Calculations on InAlPAs (R3m, no. 160) with DFT (r2SCAN) yield a conventional cell volume (hexagonal axes) of 290.8 Å³ and a number of formula units Z of 3.
Calculations on Ba₂Se₃S (Pc, no. 7) with DFT (LDA) yield a conventional cell volume of 358.6 Å³ and a number of atoms in the cell of 12.